DFT results

[r2SCAN meta-GGA] CuGe₂N₃ (Cmc2₁, No. 36): unit cell volume = 292.3 Å³, number of formula units Z = 4
[r2SCAN meta-GGA] Cu₃InO₆ (R3̄m, No. 166): conventional cell volume (hexagonal axes) = 448.2 Å³, number of atoms in the cell = 30
[r2SCAN+rVV10] CsK₂P₁₁ (R32, No. 155): cell volume (hexagonal axes) = 1277 Å³, number of formula units Z = 3
[r2SCAN+rVV10] dolomite CaMg(CO₃)₂: unit cell volume (hexagonal axes, 30 atoms) = 315.3 Å³
[r2SCAN meta-GGA] LuTaO₄ (P2₁, No. 4): cell volume = 138.8 Å³, number of atoms in the cell = 12, volume per atom = 11.57 Å³
[r2SCAN+rVV10] CrO₂ (Pa3̄, No. 205): unit-cell volume (Z = 4) = 104.0 Å³
[DFT (PBE)] La₃AlO₆ (P3m1, No. 156): cell volume V (10 atoms) = 149.5 Å³
[r2SCAN meta-GGA] FeCoPt₂ (Pmm2, No. 25): conventional cell volume = 54.48 Å³, number of formula units Z = 1
[r2SCAN meta-GGA] Zr4CoGa (P4/mcc): volume of the unit cell = 233.6 Å³, number of atoms in the cell = 12
[DFT (PBEsol)] B2 RhAl (Pm3̄m, No. 221): unit-cell volume = 26.26 Å³, number of formula units Z = 1, volume per atom = 13.13 Å³
[PET-MAD-S 1.6 (machine-learned potential)] Na2InScS4 (P-3m1): cell volume V (8 atoms) = 166.9 Å³, volume per atom = 20.86 Å³
[r2SCAN meta-GGA] In3AlNSb3 (P3m1): unit cell volume (Z = 1) = 227.8 Å³
[MACE-MPA-0 (machine-learned potential)] GeZrO₄ (Pc, No. 7): conventional cell volume (12 atoms) = 132.5 Å³
[r2SCAN+U] AgPuRuO₆ (C2/c, No. 15): unit cell volume = 479.9 Å³, number of formula units Z = 4, volume per atom = 13.33 Å³
[r2SCAN meta-GGA] PdAg₂Au₄ (Cmmm, No. 65): cell volume V (Z = 2) = 242.8 Å³
[DFT (PBE)] LiAgF₃ (R3c, No. 161): unit cell volume (hexagonal axes) = 396.2 Å³, number of formula units Z = 6, volume per atom = 13.21 Å³
[r2SCAN+rVV10] YCuF₂Cl₂ (P4mm, No. 99): conventional cell volume = 101.2 Å³, number of formula units Z = 1
[r2SCAN meta-GGA] LaNiGeSi (Cmcm, No. 63): volume of the unit cell (16 atoms) = 297.3 Å³
[r2SCAN+rVV10] Na₂AgAs (Cmcm, No. 63): unit-cell volume (Z = 4) = 356.5 Å³, volume per atom = 22.28 Å³
[PET-OMat-S (machine-learned potential)] half-Heusler NiMnSb (F4̄3m, No. 216): unit cell volume (Z = 4) = 207.0 Å³, volume per atom = 17.25 Å³
[DFT (PBE)] HfSi₂O₆ (C222, No. 21): cell volume V = 311.6 Å³, number of atoms in the cell = 18
[HSE06 hybrid DFT] CsIF₆ (R3̄, No. 148): volume of the unit cell (hexagonal axes, 24 atoms) = 501.5 Å³
[r2SCAN+rVV10] NaLiPaSe₃ (P2₁/m, No. 11): unit cell volume = 296.9 Å³, number of atoms in the cell = 12
[r2SCAN meta-GGA] Ag₂BeSnS₄ (I4̄2m, No. 121): unit cell volume = 338.1 Å³, number of atoms in the cell = 16